[r²SCAN+rVV10 with HSE06 band edges] HgZnTe2 (P-4m2), Te-on-Zn antisite, in the growth regime where the defect forms most readily (remark: further charges may be stable): defect formation enthalpy with the Fermi energy at midgap = 1.41 eV
[r²SCAN with HSE06 band edges] palladium diphosphide (C2/c), H interstitial, in the growth regime where the defect forms most readily: defect formation enthalpy with the Fermi energy at midgap = 1.25 eV